formula & symmetry & system & theory & remark & result & lab value \\
\hline
orthorhombic Mn$_2$BrCl$_4$ & Fdd2 & - & r2SCAN+U+rVV10 & - & N(E$_F$) 0.17 per eV per atom & - \\
orthorhombic ScInS$_3$ & Cmc2$_1$ & - & r2SCAN's bands fitted to HSE06's (with spin-orbit coupling) & - & band gap used in the calculation (HSE06 with spin-orbit coupling) 2.60 eV & - \\
orthorhombic Hg$_2$BeTe$_3$ & Cmc2$_1$ & Be vacancy defect (Vac$_\text{Be}$), at the defect's most favorable μ limit & r2SCAN+rVV10 with HSE06 band edges & further charges may be stable & energy of formation for net charge +2 with the electron chemical potential at the VBM 1.24 eV; energy of formation for net charge 0 with the electron chemical potential at the VBM 0.96 eV; energy of formation for net charge -1 with the electron chemical potential at the VBM 1.26 eV; energy of formation for net charge -2 with the electron chemical potential at the VBM 1.44 eV & - \\
cubic ordered NpAs$_{0.25}$P$_{0.75}$ & Im-3m & - & DFT (PBEsol) & - & electronic DOS in a window of about ±0.4 eV centered on the Fermi energy 2.276 states/eV per atom; electron spin polarization in an energy window around E$_F$ 87.30 %; G$_{VRH}$ 29.37 GPa; Hill-averaged Young's modulus 81.15 GPa; largest normal-mode wavenumber at the simulation cell's Brillouin-zone center 250.2 1/cm; maximum local spin moment 3.382 μ_B & - \\
trigonal Mg$_2$Pt$_2$Ga & P-3m1 & - & r2SCAN meta-GGA & - & volume per atom 17.6 Å3/atom & - \\
orthorhombic AuS$_2$Br & C222$_1$ & - & HSE06 hybrid DFT & - & computed 1L band gap 1.67 eV & - \\
orthorhombic SrNb$_2$O$_4$ & Pbcm & Sr vacancy defect (Vac$_\text{Sr}$), at the defect's most favorable μ limit & r2SCAN with HSE06 band edges & further charges may be stable & defect formation enthalpy with the Fermi energy at midgap -0.72 eV & - \\
trigonal BaAgMnCl$_6$ & P-31c & - & r2SCAN+U+rVV10 & - & Ag atomic magnetic moment μ(Ag) -0.20 μ_B; Mn atomic magnetic moment μ(Mn) 4.16 μ_B; Cl atomic magnetic moment μ(Cl) -0.04 μ_B & - \\
tetragonal LaNi$_2$SnAs & P4/nmm & - & r2SCAN meta-GGA & - & Im ε$_{inter}$ at ħω = 3 eV 8.4; Im ε$_{inter}$ at ħω = 5 eV 9.2 & - \\
cubic MgTe & F-43m & - & HSE06+D3 & - & E$_f$ -0.97 eV atom⁻¹ & MgTe (phase not stated): formation enthalpy = -50 kcal/mol (298 K) \\
spinel LiFeCr$_4$O$_8$ & - & - & r2SCAN+U & - & saturation magnetisation μ_0M_s 0.082 T & Li0.5Fe0.5Cr2O4 (alloy, F-43m): saturation moment per atom = 0.014 μB \\
CaTiIrO6 & P-31c & - & r2SCAN meta-GGA & - & modulus of volume elasticity 103 GPa & - \\
orthorhombic RuRh$_5$Pt$_6$ & Immm & - & r2SCAN meta-GGA & - & Fermi-level DOS projected onto Ru 4d orbitals (per eV per Ru atom) 1.30; Fermi-level DOS projected onto Rh 4d orbitals (per eV per Rh atom) 1.47; Fermi-level DOS projected onto Pt 5d orbitals (per eV per Pt atom) 1.09 & - \\
I4/mcm CuAl2(211) on Im-3m Ir3Ge7(110) & - & - & r2SCAN+rVV10 & - & ideal work of separation 2.83 J/m²; shortest film–substrate distance 2.42 Å; ΔΦ (film relative to the substrate) -0.556 eV & - \\
Sr3CrSn2O9 & C2/m & - & r2SCAN+U & - & antiferromagnetic ordering temperature 2.4 K; molecular-field ordering temperature 6.9 K; paramagnetic Curie–Weiss temperature -8.3 K; bandwidth of spin-wave excitations 2.1 meV; maximum spin wave speed c$_{max}$ 1.5 km/s & - \\
Ag8ZnGa6 & R-3 & - & r2SCAN meta-GGA & - & Im ε$_{inter}$ at ħω = 0.5 eV 143; Im ε$_{inter}$ at ħω = 0.75 eV 78; Im ε$_{inter}$ at ħω = 1 eV 56; Im ε$_{inter}$ at ħω = 1.25 eV 48; Im ε$_{inter}$ at ħω = 1.5 eV 36; Im ε$_{inter}$ at ħω = 2 eV 22 & - \\
monoclinic Cs$_3$Sm$_2$AcSe$_6$ & C2/m & - & r2SCAN+rVV10 & 4f levels left out & E above hull 8 meV per atom; density 5.56 g cm⁻³; SOC-corrected formation energy -2.044 eV atom⁻¹ & - \\
monoclinic CaV$_2$O$_6$ & C2/m & vanadium antisite on the Ca site & DD-RSH-CAM & further charges may be stable & (3+/2+) charge transition level below the CBM 6.09 eV; (2+/+) charge transition level above the VBM 2.56 eV; (2+/+) charge transition level below the CBM 3.85 eV & - \\
Fm-3m Ag(111) on Fd-3m Ca2Ta2O7(110) & - & - & r2SCAN+rVV10 & - & shortest film–substrate distance 2.34 Å; interface dipole Δ 0.504 eV & - \\
tetragonal RbCaH$_2$F & P4/mmm & - & r2SCAN meta-GGA & - & effective hole mass parallel to the ab plane 1.1 m_e; hole effective mass along the c axis 2.1 m_e & - \\
diamond cubic Si & Fd-3m & substitutional Al atom neighboring a substitutional Bi atom (Al$_\text{Si}$–Bi$_\text{Si}$) & HSE06 hybrid DFT & - & total magnetization for charge state q = 0 0 μ_B & - \\
hexagonal MnSi$_2$ & P6$_4$22 & - & DFT-LDA & - & volume per atom 11.3 Å3/atom & - \\
monoclinic V$_3$CoRh$_6$ & P2$_1$/m & - & r2SCAN meta-GGA & - & average QTAIM atomic volume of V 9.4 Å3; average QTAIM atomic volume of Co 10.8 Å3; average QTAIM atomic volume of Rh 15.6 Å3 & - \\
Hg2CdTeSe2 & Cmc21 & - & r2SCAN+rVV10 & - & occupation n_5d per Hg atom 10; centroid of the occupied Hg 5d PDOS (E$_F$ = 0) -6.67 eV; occupation n_4d per Cd atom 10; centroid of the occupied Cd 4d PDOS (E$_F$ = 0) -8.37 eV; occupation n_5s per Te atom 1.9; centroid of the occupied Te 5s PDOS (E$_F$ = 0) -11.03 eV & - \\
orthorhombic Hf$_2$Fe$_2$In & Cmmm & - & r2SCAN meta-GGA & - & Hf spin moment magnitude (with SOC) 0.23 μ_B; Fe spin moment magnitude (with SOC) 2.13 μ_B; net spin magnetisation including spin-orbit coupling 3.28 μB per formula unit & - \\
cubic Ba$_4$O$_3$ & P-43m & conduction electrons & HSE06 + SOC & - & thermopower at 900 K for a doping level of 1e+18 cm⁻³ -77 μV K⁻¹; thermopower at 900 K for a doping level of 1e+19 cm⁻³ -162 μV K⁻¹; thermopower at 900 K for a doping level of 1e+20 cm⁻³ -267 μV K⁻¹; thermopower at 900 K for a doping level of 1e+21 cm⁻³ -100 μV K⁻¹ & - \\
cubic Co$_4$PdSe$_8$ & F-43m & - & r2SCAN meta-GGA & - & lightness (L*) 73; a* -2; color parameter b* 2; chroma (C*$_{ab}$) 3 & - \\
Li4ZnCl6 & Cc & - & r2SCAN meta-GGA & - & E$_f$ -1.84 eV atom⁻¹ & - \\
a-Zr$_{0.7}$Ti$_{0.3}$O$_2$ on 4H-SiC & - & - & dielectric-dependent PBE0 & a learned potential made the glass & computed electronic band gap of the insulating layer 4.975 eV & - \\
orthorhombic NaMoO$_2$(AsO$_4$) & Pca2$_1$ & - & r2SCAN meta-GGA & - & volume per atom 13.9 Å3/atom & - \\
tetragonal YScV$_2$O$_8$ & I-4m2 & T/K = 300 & r2SCAN meta-GGA & - & lattice contribution to the thermal conductivity parallel to a 2.7 W/(m·K); lattice thermal conductivity κ$_l$ in the b direction 2.7 W/(m·K); lattice part of the thermal conductivity along c 3.2 W/(m·K) & - \\
cubic Na$_4$FeCl$_6$F & F-43m & - & r2SCAN+U+rVV10 shifted to the HSE06 gap & - & zero-frequency electronic refractive index 1.59; optical permittivity ε$_{opt}$ 2.52; optical constant n at 589 nm 1.64; Abbe number 13; direct-transition absorption onset at α = 1 × 10⁴ cm⁻¹ 3.28 eV; computed blueshift of the absorption onset from the bandgap 0.05 eV & - \\